{"compound": "AsGeS3", "space_group": "C2/m", "system": "using the SiAsS3 cell parameters", "method": "evGW0@r²SCAN", "remark": "doubtful", "k at 589 nm": 0.000}
{"compound": "CCr", "space_group": "P63/mmc", "method": "PBEsol", "remark": "doubtful: two programs disagree under PBEsol", "k at 589 nm": 3.214}
{"compound": "Al7N2P5", "space_group": "I-4m2", "method": "PBEsol", "remark": "doubtful", "k at 589 nm": 0.207}